Ga4Bi2O9 in Pbam, free carriers (electrons) by r2SCAN+SOC => thermoelectric power at 600 K and a carrier density of 1e+18 cm⁻³ -564 μV/K, thermoelectric power at 600 K and a carrier density of 1e+19 cm⁻³ -367 μV/K, thermoelectric power at 600 K and a carrier density of 1e+20 cm⁻³ -185 μV/K, thermoelectric power at 600 K and a carrier density of 1e+21 cm⁻³ -64 μV/K
SnCuYSeS2 in Cmcm, free carriers (electrons) by r2SCAN+SOC (remark: The undoped crystal's own electrons and holes change the coefficient by 10 μV/K or more up to 10¹⁸ per cm³ at 900 K, and the second set's often at heavier doping and lower temperature too. Those values hang on the gap, and on giving electrons and holes the same relaxation time. r2SCAN usually makes a gap too narrow) => thermoelectric power at 600 K and a carrier density of 1e+18 cm⁻³ -639 μV/K, thermoelectric power at 600 K and a carrier density of 1e+19 cm⁻³ -441 μV/K, thermoelectric power at 600 K and a carrier density of 1e+20 cm⁻³ -245 μV/K, thermoelectric power at 600 K and a carrier density of 1e+21 cm⁻³ -76 μV/K
ordered GeTe0.5Se0.5 in R-3m, holes by r2SCAN+SOC (remark: The undoped crystal's own electrons and holes change the coefficient by 10 μV/K or more up to 10¹⁸ per cm³ at 600 K and up to 10¹⁹ at 900 K, and the second set's often at heavier doping and lower temperature too. Those values hang on the gap, and on giving electrons and holes the same relaxation time. r2SCAN usually makes a gap too narrow. HSE06 gives these bands a gap of 0.44 eV) => thermoelectric power at 600 K and a carrier density of 1e+18 cm⁻³ 142 μV/K, thermoelectric power at 600 K and a carrier density of 1e+19 cm⁻³ 173 μV/K, thermoelectric power at 600 K and a carrier density of 1e+20 cm⁻³ 141 μV/K
SnBi4Te7 in P-3m1, holes by HSE06+SOC => thermoelectric power at 600 K and a carrier density of 1e+20 cm⁻³ 142 μV/K, thermoelectric power at 600 K and a carrier density of 1e+21 cm⁻³ 36 μV/K
SrS2 in I4/mcm, holes by HSE06+SOC => thermoelectric power at 600 K and a carrier density of 1e+18 cm⁻³ 539 μV/K, thermoelectric power at 600 K and a carrier density of 1e+19 cm⁻³ 342 μV/K, thermoelectric power at 600 K and a carrier density of 1e+20 cm⁻³ 162 μV/K, thermoelectric power at 600 K and a carrier density of 1e+21 cm⁻³ 57 μV/K
Al2Sr3Ge4 in C2/m, holes by HSE06+SOC => thermoelectric power at 600 K and a carrier density of 1e+18 cm⁻³ -5 μV/K, thermoelectric power at 600 K and a carrier density of 1e+19 cm⁻³ 16 μV/K, thermoelectric power at 600 K and a carrier density of 1e+20 cm⁻³ 94 μV/K, thermoelectric power at 600 K and a carrier density of 1e+21 cm⁻³ 54 μV/K
Nb4MgO10 in P1, free carriers (electrons) by HSE06+SOC => thermoelectric power at 600 K and a carrier density of 1e+18 cm⁻³ -681 μV/K, thermoelectric power at 600 K and a carrier density of 1e+19 cm⁻³ -483 μV/K, thermoelectric power at 600 K and a carrier density of 1e+20 cm⁻³ -286 μV/K, thermoelectric power at 600 K and a carrier density of 1e+21 cm⁻³ -104 μV/K
Cs2AgSbCl6 double perovskite in Fm-3m, electrons by HSE06+SOC => thermoelectric power at 600 K and a carrier density of 1e+18 cm⁻³ -577 μV/K, thermoelectric power at 600 K and a carrier density of 1e+19 cm⁻³ -379 μV/K, thermoelectric power at 600 K and a carrier density of 1e+20 cm⁻³ -191 μV/K, thermoelectric power at 600 K and a carrier density of 1e+21 cm⁻³ -54 μV/K
V2Ta2SrO11 in Cm, holes by HSE06+SOC => thermoelectric power at 600 K and a carrier density of 1e+18 cm⁻³ 757 μV/K, thermoelectric power at 600 K and a carrier density of 1e+19 cm⁻³ 559 μV/K, thermoelectric power at 600 K and a carrier density of 1e+20 cm⁻³ 362 μV/K, thermoelectric power at 600 K and a carrier density of 1e+21 cm⁻³ 180 μV/K
CdS in R3m, electrons by r2SCAN+SOC => thermoelectric power at 600 K and a carrier density of 1e+18 cm⁻³ -354 μV/K, thermoelectric power at 600 K and a carrier density of 1e+19 cm⁻³ -170 μV/K, thermoelectric power at 600 K and a carrier density of 1e+20 cm⁻³ -54 μV/K
Ga5AuTe8 in C2, holes by r2SCAN+SOC (remark: The undoped crystal's own electrons and holes change the coefficient by 10 μV/K or more up to 10¹⁸ per cm³ at 300 K, up to 10¹⁹ at 600 K and up to 10²⁰ at 900 K, and the second set's often at heavier doping and lower temperature too. Those values, of which some even have their sign reversed, hang on the gap, and on giving electrons and holes the same relaxation time. r2SCAN usually makes a gap too narrow. HSE06 gives these bands a gap of 0.44 eV) => thermoelectric power at 600 K and a carrier density of 1e+18 cm⁻³ -74 μV/K, thermoelectric power at 600 K and a carrier density of 1e+19 cm⁻³ 122 μV/K, thermoelectric power at 600 K and a carrier density of 1e+20 cm⁻³ 194 μV/K, thermoelectric power at 600 K and a carrier density of 1e+21 cm⁻³ 55 μV/K
Cd2OS in Cmc21, holes by HSE06+SOC => thermoelectric power at 600 K and a carrier density of 1e+18 cm⁻³ 702 μV/K, thermoelectric power at 600 K and a carrier density of 1e+19 cm⁻³ 504 μV/K, thermoelectric power at 600 K and a carrier density of 1e+20 cm⁻³ 307 μV/K, thermoelectric power at 600 K and a carrier density of 1e+21 cm⁻³ 117 μV/K
Ag6SiO8Se in I4_1/amd, free carriers (electrons) by r2SCAN+SOC (remark: The undoped crystal's own electrons and holes change the coefficient by 10 μV/K or more up to 10¹⁹ per cm³ at 300 K, up to 10²⁰ at 600 K and up to 10²⁰ at 900 K, and the second set's often at heavier doping and lower temperature too. Those values hang on the gap, and on giving electrons and holes the same relaxation time. r2SCAN can close a real gap. HSE06 gives these bands a gap of 0.81 eV) => thermoelectric power at 600 K and a carrier density of 1e+18 cm⁻³ -59 μV/K, thermoelectric power at 600 K and a carrier density of 1e+19 cm⁻³ -69 μV/K, thermoelectric power at 600 K and a carrier density of 1e+20 cm⁻³ -112 μV/K, thermoelectric power at 600 K and a carrier density of 1e+21 cm⁻³ -42 μV/K
Ba2Ta6O21Te2 in C2/m, holes by r2SCAN+SOC => thermoelectric power at 600 K and a carrier density of 1e+18 cm⁻³ 789 μV/K, thermoelectric power at 600 K and a carrier density of 1e+19 cm⁻³ 591 μV/K, thermoelectric power at 600 K and a carrier density of 1e+20 cm⁻³ 393 μV/K, thermoelectric power at 600 K and a carrier density of 1e+21 cm⁻³ 197 μV/K
KSbP2S6 in P2_1, free carriers (electrons) by r2SCAN+SOC => thermoelectric power at 600 K and a carrier density of 1e+18 cm⁻³ -711 μV/K, thermoelectric power at 600 K and a carrier density of 1e+19 cm⁻³ -512 μV/K, thermoelectric power at 600 K and a carrier density of 1e+20 cm⁻³ -314 μV/K, thermoelectric power at 600 K and a carrier density of 1e+21 cm⁻³ -116 μV/K
ordered In1.5Ga0.5O3 in R-3, holes by r2SCAN+SOC => thermoelectric power at 600 K and a carrier density of 1e+18 cm⁻³ 815 μV/K, thermoelectric power at 600 K and a carrier density of 1e+19 cm⁻³ 616 μV/K, thermoelectric power at 600 K and a carrier density of 1e+20 cm⁻³ 418 μV/K, thermoelectric power at 600 K and a carrier density of 1e+21 cm⁻³ 219 μV/K